Computed values

scheelite LuVO4 was studied in r2SCAN+rVV10, where its net magnetisation equals 0.00 μB per formula unit.

FeNiCu2 [P4mm] was studied in LDA, where its net magnetisation equals 2.84 μB per formula unit.

LiGaCl4 [I-4] was studied in r2SCAN, where its net magnetisation equals 0.00 μB per formula unit.

Ta2Ru2SnTe [I-42d] was studied in r2SCAN, where its net magnetisation equals 0.00 μB per formula unit.

SrCa2O3 [P-3m1] was studied in r2SCAN, where its net magnetisation equals 0.00 μB per formula unit.

YTa3O6 [P6_3/mcm] was studied in r2SCAN, where its net magnetisation equals 0.00 μB per formula unit.

Mg3Sc2Al8Te8S10 [P-3m1] was studied in HSE06+D3, where its net magnetisation equals 0.00 μB per formula unit.

Within r2SCAN+rVV10, CrSeCl [Pmma] is found to have a net magnetisation of 0.00 μB per formula unit.

Within HSE06, Ca2AlNbO6 [P21/c] is found to have a net magnetisation of 0.00 μB per formula unit.

Within r2SCAN+U, KUO2(CO3) [P6_3/mmc] is found to have a net magnetisation of 0.00 μB per formula unit.

NaAu [P213] was studied in r2SCAN, where its net magnetisation equals 0.00 μB per formula unit.

MgPd2Au [I4/mmm] was studied in r2SCAN, where its net magnetisation equals 0.00 μB per formula unit.